{"compound": "cubic Ca2OsH6", "space_group": "Fm-3m, cubic", "method": "r2SCAN", "ΔE_hull [meV/atom]": 0.0, "E_coh per atom [eV/atom]": 3.63, "ρ_calc [g/cm³]": 4.89, "SOC-corrected formation energy [eV/atom]": -0.701}
{"compound": "triclinic C3H8Cl5N2NaO2Os", "space_group": "P-1, triclinic", "method": "r2SCAN+rVV10", "ΔE_hull [meV/atom]": 174, "E_coh per atom [eV/atom]": 4.02, "ρ_calc [g/cm³]": 2.84, "SOC-corrected formation energy [eV/atom]": -0.685}
{"compound": "monoclinic Rb3LaSm2S6", "space_group": "C2/m, monoclinic", "method": "r2SCAN+rVV10", "remark": "4f levels left out", "ΔE_hull [meV/atom]": 2, "ρ_calc [g/cm³]": 4.25}
{"compound": "triclinic CsPuSn2Br8", "space_group": "P-1, triclinic", "method": "r2SCAN+rVV10", "ΔE_hull [meV/atom]": 82, "E_coh per atom [eV/atom]": 3.29, "ρ_calc [g/cm³]": 4.72, "SOC-corrected formation energy [eV/atom]": -1.337}
{"compound": "orthorhombic SrZrO3", "space_group": "Imma, orthorhombic", "method": "r2SCAN", "ΔE_hull [meV/atom]": 0.0, "E_coh per atom [eV/atom]": 6.79, "ρ_calc [g/cm³]": 5.41, "lab value": "SrZrO3 (Pnma): density = 5.45 g/cm³"}
{"compound": "YNbPd2Sn2", "space_group": "Pmn21", "method": "r2SCAN", "ΔE_hull [meV/atom]": 30, "E_coh per atom [eV/atom]": 4.89, "ρ_calc [g/cm³]": 8.03, "SOC-corrected formation energy [eV/atom]": -0.677}
{"compound": "rhombohedral Er7FeI12", "space_group": "R-3, rhombohedral", "method": "r2SCAN+rVV10", "remark": "4f levels left out", "ΔE_hull [meV/atom]": 0.0, "ρ_calc [g/cm³]": 6.47, "net magnetisation without the 4f contribution [μB per formula unit]": 1}
{"compound": "orthorhombic KBi3O4Cl2", "space_group": "Amm2, orthorhombic", "method": "r2SCAN", "ΔE_hull [meV/atom]": 9, "E_coh per atom [eV/atom]": 3.70, "ρ_calc [g/cm³]": 6.76, "SOC-corrected formation energy [eV/atom]": -1.403}
{"compound": "Ba2PaAmO6", "space_group": "R-3m", "method": "r2SCAN", "ΔE_hull [meV/atom]": 29, "E_coh per atom [eV/atom]": 6.37, "ρ_calc [g/cm³]": 7.85, "SOC-corrected formation energy [eV/atom]": -3.423}
{"compound": "Lu2Ta2O7Cl2", "space_group": "C2/m", "method": "r2SCAN", "ΔE_hull [meV/atom]": 27, "E_coh per atom [eV/atom]": 6.84, "ρ_calc [g/cm³]": 8.27, "SOC-corrected formation energy [eV/atom]": -3.218}
{"compound": "monoclinic TlIBr4", "space_group": "C2/c, monoclinic", "method": "r2SCAN+rVV10", "ΔE_hull [meV/atom]": 45, "E_coh per atom [eV/atom]": 1.99, "ρ_calc [g/cm³]": 4.55, "SOC-corrected formation energy [eV/atom]": -0.353}
{"compound": "Fr2Hf(BO3)2", "space_group": "R-3m", "method": "r2SCAN", "ΔE_hull [meV/atom]": 0.0, "ρ_calc [g/cm³]": 6.12, "SOC-corrected formation energy [eV/atom]": -2.772}
{"compound": "triclinic SrAg2PuCl8", "space_group": "P-1, triclinic", "method": "r2SCAN+rVV10", "ΔE_hull [meV/atom]": 56, "E_coh per atom [eV/atom]": 3.67, "ρ_calc [g/cm³]": 4.21, "SOC-corrected formation energy [eV/atom]": -1.806}
{"compound": "La2Ti3O9", "space_group": "P-1", "method": "r2SCAN", "ΔE_hull [meV/atom]": 46, "E_coh per atom [eV/atom]": 6.92, "ρ_calc [g/cm³]": 5.07}
{"compound": "rhombohedral K4YAc3O8", "space_group": "R-3m, rhombohedral", "method": "r2SCAN", "ΔE_hull [meV/atom]": 30, "E_coh per atom [eV/atom]": 5.36, "ρ_calc [g/cm³]": 5.73, "SOC-corrected formation energy [eV/atom]": -2.806}
{"compound": "monoclinic Cs2NaVS4", "space_group": "P21/m, monoclinic", "method": "r2SCAN+rVV10", "ΔE_hull [meV/atom]": 0.0, "E_coh per atom [eV/atom]": 3.89, "ρ_calc [g/cm³]": 3.23}
{"compound": "triclinic Ac5W2O12", "space_group": "P1, triclinic", "method": "r2SCAN+U", "ΔE_hull [meV/atom]": 33, "ρ_calc [g/cm³]": 8.71}
{"compound": "rhombohedral AgCN", "space_group": "R3m, rhombohedral", "method": "r2SCAN+rVV10", "ΔE_hull [meV/atom]": 507, "E_coh per atom [eV/atom]": 4.73, "ρ_calc [g/cm³]": 4.43, "lab value": "density = 3950 kg/m³ (298 K)"}
{"compound": "monoclinic KPbHgCl5", "space_group": "C2/c, monoclinic", "method": "r2SCAN+rVV10", "ΔE_hull [meV/atom]": 80, "E_coh per atom [eV/atom]": 2.80, "ρ_calc [g/cm³]": 4.09, "SOC-corrected formation energy [eV/atom]": -1.340}
{"compound": "monoclinic Li3RaAs2", "space_group": "C2/m, monoclinic", "method": "r2SCAN", "ΔE_hull [meV/atom]": 10, "E_coh per atom [eV/atom]": 2.93, "ρ_calc [g/cm³]": 4.91, "SOC-corrected formation energy [eV/atom]": -0.939}
{"compound": "FrBiF6", "space_group": "R-3", "method": "r2SCAN", "ΔE_hull [meV/atom]": 0.0, "ρ_calc [g/cm³]": 5.77, "SOC-corrected formation energy [eV/atom]": -2.327}
{"compound": "Sr5Np5O19", "space_group": "P1", "method": "r2SCAN+U", "ΔE_hull [meV/atom]": 23, "ρ_calc [g/cm³]": 7.59}
{"compound": "triclinic Nd2Mo4O15", "space_group": "P-1, triclinic", "method": "r2SCAN", "remark": "4f levels left out", "ΔE_hull [meV/atom]": 0.0, "ρ_calc [g/cm³]": 4.55}
{"compound": "orthorhombic CsAgF2", "space_group": "Cmcm, orthorhombic", "method": "r2SCAN", "ΔE_hull [meV/atom]": 45, "E_coh per atom [eV/atom]": 3.33, "ρ_calc [g/cm³]": 5.76}
{"compound": "rhombohedral Mn3PtO8", "space_group": "R-3m, rhombohedral", "method": "r2SCAN+U+rVV10", "ΔE_hull [meV/atom]": 98, "ρ_calc [g/cm³]": 6.24, "SOC-corrected formation energy [eV/atom]": -1.472}
{"compound": "triclinic Nd2MoO4(SeO3)2", "space_group": "P-1, triclinic", "method": "r2SCAN", "remark": "4f levels left out", "ΔE_hull [meV/atom]": 0.0, "ρ_calc [g/cm³]": 5.32}
{"compound": "CuClF", "space_group": "Pmmn", "method": "r2SCAN+U+rVV10", "ΔE_hull [meV/atom]": 59, "ρ_calc [g/cm³]": 3.77}
{"compound": "monoclinic Cu3Ti2Ta2O12", "space_group": "C2/m, monoclinic", "method": "r2SCAN+U", "ΔE_hull [meV/atom]": 16, "ρ_calc [g/cm³]": 6.76, "SOC-corrected formation energy [eV/atom]": -2.463}
{"compound": "BaSiN2", "space_group": "Cmce", "method": "r2SCAN", "ΔE_hull [meV/atom]": 0.0, "E_coh per atom [eV/atom]": 5.44, "ρ_calc [g/cm³]": 5.27}
{"compound": "cubic Tl2B12H12", "space_group": "Fm-3, cubic", "method": "r2SCAN", "ΔE_hull [meV/atom]": 0.0, "E_coh per atom [eV/atom]": 4.34, "ρ_calc [g/cm³]": 2.98, "SOC-corrected formation energy [eV/atom]": -0.225}
{"compound": "AcInTeO6", "space_group": "P-31c", "method": "r2SCAN", "ΔE_hull [meV/atom]": 0.0, "E_coh per atom [eV/atom]": 4.98, "ρ_calc [g/cm³]": 6.91, "SOC-corrected formation energy [eV/atom]": -2.161}
{"compound": "orthorhombic NaAg2Br2Cl", "space_group": "Cmc21, orthorhombic", "method": "r2SCAN+rVV10", "ΔE_hull [meV/atom]": 116, "E_coh per atom [eV/atom]": 2.85, "ρ_calc [g/cm³]": 4.07}